Simulation summary

formula & theory & result \\
\hline
Ia-3d Y3Al5O12(110) on P-4m2 AlInAs2(112) [zincblende (110)] & r2SCAN+rVV10 & shortest interfacial contact distance 1.77 Å \\
hexagonal Ta$_{2}$AlC(0001)/orthorhombic InGaN$_{2}$(100) [wurtzite (11-20)] & r2SCAN+rVV10 & shortest interfacial contact distance 2.00 Å; interfacial dipole energy 1.49 eV \\
trigonal titanium ditelluride (0001)/mullite-type Bi$_{2}$Al$_{4}$O$_{9}$(010) & r2SCAN+rVV10 & shortest interfacial contact distance 3.57 Å; interfacial dipole energy 0.05 eV \\
fcc rhodium(110)/pyrite-type ruthenium ditelluride (110) & r2SCAN+rVV10 & shortest interfacial contact distance 2.36 Å; interfacial dipole energy -0.12 eV \\
tetragonal titanium aluminide (110)/trigonal SrZn$_{2}$P$_{2}$(10$\bar{1}$1) & r2SCAN+rVV10 & shortest interfacial contact distance 2.43 Å; interfacial dipole energy 1.14 eV \\
cubic FeCo(110)/rhombohedral strontium cyanamide (01$\bar{1}$2) & r2SCAN+rVV10 & shortest interfacial contact distance 2.02 Å; interfacial dipole energy 2.61 eV \\
Ccce AuSn4(001) on Fd-3m Si(111) & r2SCAN+rVV10 & shortest interfacial contact distance 2.44 Å \\
P-3m1 Sc2C(01-11) on R3m Ga3PO7(11-20) & r2SCAN+rVV10 & shortest interfacial contact distance 1.90 Å \\
monoclinic Pt$_{5}$Se$_{4}$(001)/rhombohedral barium titanate (11$\bar{2}$0) & r2SCAN+rVV10 & shortest interfacial contact distance 2.19 Å; interfacial dipole energy 0.83 eV \\
P-3m1 PtSe2(0001) on R-3m SrNiF6(11-20) & r2SCAN+rVV10 & shortest interfacial contact distance 2.67 Å; interfacial dipole energy -2.58 eV \\
cubic SrMg(110)/cubic strontium fluoride (110) & r2SCAN+rVV10 & shortest interfacial contact distance 2.56 Å; interfacial dipole energy 2.23 eV \\
Pnma TiB(001) on I4/mcm RbN3(001) & r2SCAN+rVV10 & shortest interfacial contact distance 1.40 Å; interfacial dipole energy 0.05 eV \\